Computed values

We ran r²SCAN on anyuiite (AuPb2) and found that its unit cell volume (Z = 4) is 314.9 Å³ and its volume per atom is 26.24 Å³.
When Cd2HgTe3 (No. 36) is calculated with HSE, the unit cell volume (Z = 4) is 849.2 Å³.